We ran r²SCAN+rVV10 on NbAsS5 (R3m) and found that its magnetic moment per formula unit is 0.03 μB.

We ran GGA-PBEsol on trigonal Th2CeO6 (P-3m1) and found that its magnetic moment per formula unit is 0.00 μB.

We ran r²SCAN on tetragonal PaNdO4 (P4/mmm) (remark: 4f moments left out) and found that its magnetic moment per formula unit is 0.00 μB.

We ran r²SCAN on trigonal PtPdRa2 (P-3m1) and found that its magnetic moment per formula unit is 0.00 μB.

When orthorhombic NiGe (Pnma) is calculated with r²SCAN+rVV10, the magnetic moment per formula unit is 0.00 μB.

We ran r²SCAN on tetragonal AlCuGeSiAs4 (I-4) and found that its magnetic moment per formula unit is 0.00 μB.

We ran PBEsol+U on tetragonal Er2Mg (I4/mmm) (remark: another spin order may be lower) and found that its magnetic moment per formula unit is 4.12 μB.

When orthorhombic CaBaSb (Pnma) is calculated with r²SCAN+rVV10, the magnetic moment per formula unit is 1.00 μB.

We ran r²SCAN on Cu2Sb-type MnAlGe (P4/nmm) and found that its magnetic moment per formula unit is 2.25 μB.

We ran r²SCANh on cubic La3Se4 (I-43d) and found that its magnetic moment per formula unit is 0.00 μB.

We ran HSE on NiCo2Sn2 (P-6m2) (remark: not the ground state) and found that its magnetic moment per formula unit is 3.74 μB.

We ran r²SCAN on tetragonal Be2NbH9 (P422) and found that its magnetic moment per formula unit is 0.00 μB.

When tetragonal Zn2SrAsP (I4mm) is calculated with r²SCAN, the magnetic moment per formula unit is 0.00 μB.

When rhombohedral Zr2C (R-3m) is calculated with r²SCAN+rVV10, the magnetic moment per formula unit is 0.00 μB.

When monoclinic NbMnSc2O7 (Cm) is calculated with HISS (remark: another spin order may be lower), the magnetic moment per formula unit is 4.00 μB.

We ran PBE+D3(BJ) on hexagonal ReTaSe4 (P-6m2) and found that its magnetic moment per formula unit is 0.36 μB.

We ran r²SCAN on triclinic RhCuTeSe3 (P-1) and found that its magnetic moment per formula unit is 0.00 μB.

We ran r²SCAN+rVV10 on monoclinic SbPO4 (P21/m) and found that its magnetic moment per formula unit is 0.00 μB.

We ran rev-vdW-DF2 on AuBrCl2 (C2221) and found that its magnetic moment per formula unit is 0.00 μB.

We ran r²SCAN+rVV10 on orthorhombic TaTi2S5 (Aem2) and found that its magnetic moment per formula unit is 0.00 μB.

We ran GGA-PBE on monoclinic TiMnCa2O6 (P21/c) and found that its magnetic moment per formula unit is 0.00 μB.

We ran GGA-PBEsol on hexagonal CuPaGe (P63/mmc) and found that its magnetic moment per formula unit is 0.00 μB.

We ran r²SCAN on tetragonal Ni2PtFe2Mn (P4mm) (remark: doubtful) and found that its magnetic moment per formula unit is 0.00 μB.

We ran r²SCAN on tetragonal AlCuSr2O4 (P4/mmm) and found that its magnetic moment per formula unit is 0.00 μB.

When orthorhombic Al5Pt2NiCoRu (Amm2) is calculated with GGA-PBEsol (remark: another spin order may be lower), the magnetic moment per formula unit is 1.02 μB.

We ran r²SCAN on rhombohedral Mn4ZnS2Te3 (R3m) (remark: another spin order may be lower) and found that its magnetic moment per formula unit is 20.00 μB.

When trigonal Nb12Ti6LiC15S6 (P-31m) is calculated with r²SCAN, the magnetic moment per formula unit is 0.00 μB.

When rhombohedral ZrSe2 (R-3m) is calculated with r²SCAN+rVV10, the magnetic moment per formula unit is 0.00 μB.

When monoclinic Cs2Ga2TaO9As (P21/m) is calculated with r²SCAN, the magnetic moment per formula unit is 0.00 μB.

We ran r²SCAN+U on rhombohedral VScO3 (R-3) and found that its magnetic moment per formula unit is 2.0 μB.

We ran r²SCAN+rVV10 on orthorhombic Ca2Si (Pnma) and found that its magnetic moment per formula unit is 0.00 μB.

When orthorhombic BeNiYB (Cmcm) is calculated with r²SCAN, the magnetic moment per formula unit is 0.00 μB.